{"formula": "CuHgGe2P3As", "sg": "P1", "xc": "r2SCAN", "cell volume (Z = 1) [Å³]": 168.5, "volume per atom [Å³]": 21.06}
{"formula": "Fe3Ta", "sg": "#123", "xc": "r2SCAN", "cell volume V (Z = 1) [Å³]": 51.16}
{"formula": "Ba3Si4C6", "sg": "P6/mmm", "xc": "r2SCAN", "unit cell volume [Å³]": 241.5, "number of formula units Z": 1, "volume per atom [Å³]": 18.58}
{"formula": "CsHF", "sg": "C2/m", "xc": "SCAN+rVV10", "unit cell volume [Å³]": 261.9, "number of formula units Z": 4, "volume per atom [Å³]": 21.82}
{"formula": "MgZn3O4", "sg": "Cm", "xc": "PET-OMat-S+D3(BJ) (machine-learned potential)", "unit cell volume [Å³]": 386.3, "number of formula units Z": 4, "volume per atom [Å³]": 12.07}
{"formula": "BeMgTe2", "sg": "#156", "xc": "r2SCAN+rVV10", "unit-cell volume (4 atoms) [Å³]": 101.5}
{"formula": "MgHg4STe4", "sg": "I-4m2", "xc": "PET-OMat-S (machine-learned potential)", "unit cell volume [Å³]": 685.5, "number of atoms in the cell": 20}
{"formula": "MoNbS2Se2", "sg": "#156", "xc": "LDA", "unit cell volume [Å³]": 112.0, "number of atoms in the cell": 6}
{"formula": "BaLa4Cu4FeO13", "sg": "P4/m", "xc": "r2SCAN", "unit cell volume (23 atoms) [Å³]": 288.9}
{"formula": "Ga3Pd4Sm2", "sg": "#12", "xc": "r2SCAN", "conventional cell volume [Å³]": 341.5, "number of formula units Z": 2, "volume per atom [Å³]": 18.97}
{"formula": "TlYB2O6", "sg": "#148", "xc": "r2SCAN", "unit cell volume (hexagonal axes, Z = 3) [Å³]": 351.6}
{"formula": "D019 InTi3", "xc": "r2SCAN", "cell volume V (Z = 2) [Å³]": 143.8}